Computed values

GeSi5 (space group P21/m) / PET-OMat-S (machine-learned potential) / unit cell volume: 250.6 Å³ / number of formula units Z: 2 / volume per atom: 20.88 Å³
ScHf2Zr (space group R3m) / DFT-r2SCAN / unit cell volume (hexagonal axes): 277.6 Å³ / number of atoms in the cell: 12
BaAl2C2 (space group P-3m1) / r²SCAN+D3(BJ) / unit cell volume (Z = 1): 76.17 Å³
TaW2MoP4 (space group P3m1) / DFT-r2SCAN / unit cell volume: 118.1 Å³ / number of atoms in the cell: 8
Sc4PdZn3 (space group Im-3m) / DFT-r2SCAN / unit cell volume (Z = 2): 293.0 Å³
eta-AuSn4 (space group Ccce) / MACE-MPA-0 (machine-learned potential) / unit cell volume: 524.1 Å³ / number of atoms in the cell: 20
La4BiSb2N2 (space group C2/m) / r²SCAN+rVV10 / unit cell volume (18 atoms): 509.9 Å³ / volume per atom: 28.33 Å³
Li2BeSiO4 (space group I-42m) / DFT-r2SCAN / unit cell volume (16 atoms): 137.6 Å³
HfWC (space group P3m1) / PET-OMat-S (machine-learned potential) / unit cell volume (3 atoms): 42.41 Å³
Au2HgSiTe4 (space group I-42m) / DFT-r2SCAN / unit cell volume (16 atoms): 495.3 Å³
NbMnNi2 (space group I4/mmm) / MACE-MPA-0 (machine-learned potential) / unit cell volume: 103.4 Å³ / number of atoms in the cell: 8
Ta2Ti5 (space group I4/mmm) / PET-OMAD-S (machine-learned potential) / unit cell volume (Z = 2): 235.4 Å³ / volume per atom: 16.81 Å³
NaCr2F6 (space group C2/c) / DFT-r2SCAN / unit cell volume (Z = 4): 431.3 Å³ / volume per atom: 11.98 Å³
SrCaPd2Zn (space group Imm2) / r²SCAN+rVV10 / unit cell volume (Z = 2): 222.4 Å³
Sc2Pd2Zn (space group C2/m) / DFT-HSE06 / unit cell volume: 181.7 Å³ / number of formula units Z: 2
NiFe (space group P-6m2) / DFT-PBEsol / unit cell volume (2 atoms): 21.47 Å³